Computed values

- zinc-blende BeS in F-43m: DD-RSH-CAM calculated smallest vertical gap relative to the band gap E_g, both from DD-RSH-CAM 2.75 eV
- LiNbO3-type MgTiO3 in R3c, rhombohedral: DD-RSH-CAM calculated smallest vertical gap relative to the band gap E_g, both from DD-RSH-CAM 0.21 eV